trigonal Y₃Mg₂Tl (space group P3̄m1) by GGA-PBEsol -> density of states within about 0.4 eV of the Fermi level 0.868 states/eV per atom, shear modulus (Hill average) 28.24 GPa, Young's modulus (Hill average) 71.69 GPa, highest zone-centre vibration of the computed cell 232.2 cm⁻¹, energy of mixing from YTl and YMg in the Pm-3m structure -27.26 meV/atom, Poisson's ratio (Hill average) 0.269
tetragonal CdZnS₂ (space group P4̄m2) by WC -> hole mass (harmonic mean over directions) 0.308 m_e
tetragonal Li₂MgTiO₄ (space group I4̄m2) by r²SCAN -> capacity for Li of the first step of oxidation 357 mAh/g, capacity for Li of the first step of reduction 71 mAh/g
rhombohedral Sb (space group R-3m), -0.75% biaxial strain in the (10-10) plane by PET-MAD-S 1.6 (machine-learned potential) -> energy relative to the unstrained cell 0.543 meV/atom, mean in-plane stress, positive in tension -0.412 GPa
orthorhombic MnSeO₄ (space group Cmcm) by r2SCAN+U+rVV10 -> net magnetic moment 0.00 μB/atom
rock-salt CaSe, at 6 gigapascals by PBE+D3(BJ) -> volume 23.0 Å³/atom
LaAg2Si2 (space group I4/mmm) by GGA-PBE -> net magnetic moment 0.00 μB/atom
rhombohedral La₂N (space group R3̄m) by r²SCAN -> formation energy -1.01 eV/atom
SmCo2Be2 (space group C2/m) by r²SCAN -> density 6.89 g/cm³, energy above competing phases 166 meV/atom, states at Fermi level 0.44 per eV per atom
Mo3Mn (space group Pm-3n) by r²SCAN -> density 9.49 g/cm³, energy above competing phases 64 meV/atom, cohesive energy 4.97 eV/atom, states at Fermi level 0.91 per eV per atom
CaBi2S4 (space group R-3m) by r²SCAN -> calculated band gap 1.25 eV
rhombohedral Ti₃VFe₅Al (space group R3̄m) by HSE -> calculated band gap 0.00 eV
FeCo2B (space group I-4) by GGA-PBE -> net magnetic moment 1.11 μB/atom
hexagonal KSiSb (space group P6₃mc) by r²SCAN -> density 3.35 g/cm³, cohesive energy 2.89 eV/atom
Mg3Pd2Bi (space group P4/mmm) by r²SCAN -> formation energy -0.50 eV/atom
tetragonal BiSe (space group I4/mmm) by r2SCAN with spin-orbit coupling -> band gap by r2SCAN with spin-orbit coupling 0.00 eV, topological band gap by r2SCAN 0.00 eV